1. MoSeTe (Pnnm), sheet, 2 layers: r²SCAN+D3(BJ) cleavage energy 0.5 J/m²
2. Fe4B6O13 (I-42m), temperature: 300: r²SCAN+U (remark: without scattering by spins) lattice thermal conductivity in its best direction at 300 K by the Boltzmann equation in r2SCAN+U 4.42 W/(m K), mean lattice thermal conductivity with one isotope of each element at 300 K by the Boltzmann equation in r2SCAN+U 4.41 W/(m K), lattice thermal conductivity along a at 300 K by the Boltzmann equation in r2SCAN+U 4.42 W/(m K), lattice thermal conductivity along b at 300 K by the Boltzmann equation in r2SCAN+U 4.42 W/(m K), lattice thermal conductivity along c at 300 K by the Boltzmann equation in r2SCAN+U 4.25 W/(m K)
3. Al3NPAs (P3m1), +1% [1-100] uniaxial strain: r2SCAN mean transverse strain -0.313 %
4. NiLaCa2 (P4mm): PET-OMat-S (machine-learned potential) lowest optical phonon at the zone centre (negative if imaginary) 58.03 cm⁻¹
5. V12MnAl3 (Pmmm): r2SCAN resistivity times mean free path along worst axis 25.6 ×10⁻¹⁶ Ω m², spin polarisation of current -51 %
6. V2CaO6 (C2/m), vanadium-on-Ca antisite: HSE06 transition level above valence band (0/-1) 3.70 eV, transition level below conduction band (0/-1) 0.81 eV
7. NbScC2 (R-3m): PBEsol elastic constant C13 132.3 GPa, elastic constant C33 435.7 GPa, elastic constant C44 179.7 GPa, Drude plasma energy (mean over directions) 3.328 eV, Drude plasma energy (in the basal plane) 3.362 eV, Drude plasma energy (along c) 3.259 eV
8. WO3 (P6_3cm): r2SCAN largest electrons' part of the Pockels coefficient 5.38 pm/V
9. Hf3GeC2 (P6_3/mmc): PET-MAD-S 1.6 (machine-learned potential) lowest optical phonon at the zone centre (negative if imaginary) 50.05 cm⁻¹
10. Rh2Si/Si (110) Schottky contact, with interfacial Sc: r²SCAN with HSE06 band edges (remark: this method failed its lab check) electron barrier 0.60 eV, hole barrier 0.52 eV
11. RbBaInMoO6 (F-43m): r²SCANh theoretical least direct gap 3.52 eV, density 6.43 g/cm³, energy above competing phases 78 meV/atom
12. strontium ye'elimite (Sr4Al6O16S) (I-43m), electrons: HSE06 + SOC Seebeck coefficient at 600 K (doping 1e+18 per cm³) -494 μV/K, Seebeck coefficient at 600 K (doping 1e+19 per cm³) -299 μV/K, Seebeck coefficient at 600 K (doping 1e+20 per cm³) -124 μV/K
13. MgHg2S3 (Cmc21): HSE06 theoretical band gap 1.8 eV
14. Bi2Mo3O12 (P21/c): r2SCAN theoretical least direct gap 2.92 eV [expt.: band gap 2.88 eV]
15. Ga12BaO19 (P6_3mc): r2SCAN rms displacement along one axis at 0 K (Ba) 0.034 Å, rms displacement along one axis at 0 K (Ga) 0.036 Å, rms displacement along one axis at 0 K (O) 0.051 Å
16. SnGa3Ir4Y2 (P-4m2), 193Ir Mössbauer spectrum: r2SCAN mean isomer shift against Ir metal 0.37 mm/s